Calculated properties

Compound; Symmetry; System; Theory; Remark; Result
Co4Nb2O9; P-3c1; -; hybrid DFT (HSE06); -; calculated band gap 3.49 eV
Al₆C₃N₂; R3̄m, no. 166; free carriers (electrons); r²SCAN + spin-orbit coupling; The undoped crystal's own electrons and holes change the coefficient by 10 μV/K or more up to 10²⁰ per cm³ at 300 K, up to 10²⁰ at 600 K and up to 10²⁰ at 900 K, and the second set's often at heavier doping and lower temperature too. Those values hang on the gap, and on giving electrons and holes the same relaxation time. r2SCAN can close a real gap. HSE06 gives these bands a gap of 0.40 eV; maximum S²σ/τ at 300 K for abs(S) ≥ 100 μV/K 10 ×10¹⁰ W/(m K² s)